First-principles data

hybrid DFT (HSE06) run on Co3Ni5 [I-4m2], on the lattice of Rh3Ni5 finished: calculated band gap = 0.0 eV